First-principles data

Within r²SCAN, Zr2Zn2AlIn3 (Fmmm) is found to have a cell volume of 614.2 Å³ and a number of formula units Z of 4.

Pd<sub>2</sub>Cu<sub>3</sub>Ga<sub>8</sub> (Cmmm) was studied in PBEsol, where its cell volume (Z = 2) equals 406.2 Å³.

Within OFR2, Cr<sub>3</sub>Si (Pm-3n) is found to have a cell volume of 88.59 Å³ and a number of atoms in the cell of 8.

Within r²SCAN, CaPtSi<sub>3</sub> (I4mm) is found to have a cell volume (Z = 2) of 175.7 Å³.

YPdP (F-43m) was studied in TM, where its cell volume (Z = 4) equals 238.5 Å³ and its volume per atom equals 19.87 Å³.

La<sub>12</sub>Zn<sub>3</sub>Al (P4/mmm) was studied in PBEsol, where its cell volume (16 atoms) equals 458.1 Å³ and its volume per atom equals 28.63 Å³.

AlB2-type TiB<sub>2</sub> (P6/mmm) was studied in PET-MAD-S 1.6 (machine-learned potential), where its cell volume equals 25.63 Å³ and its number of formula units Z equals 1.

Within r²SCAN, Ca<sub>5</sub>Au<sub>2</sub>Cd (I4/mcm) is found to have a cell volume (32 atoms) of 939.2 Å³ and a volume per atom of 29.35 Å³.

ilmenite KSbO<sub>3</sub> was studied in RPBE, where its cell volume (hexagonal axes) equals 506.2 Å³, its number of atoms in the cell equals 30 and its volume per atom equals 16.87 Å³.

Sr<sub>2</sub>SnS<sub>4</sub> (Ama2) was studied in BEEF-vdW, where its cell volume (28 atoms) equals 791.7 Å³.

Within LDA, HfMoS<sub>4</sub> (P-6m2) is found to have a cell volume of 110.4 Å³ and a number of atoms in the cell of 6.

BiAlO3 (R3m) was studied in PBE, where its cell volume (hexagonal axes, Z = 3) equals 173.1 Å³.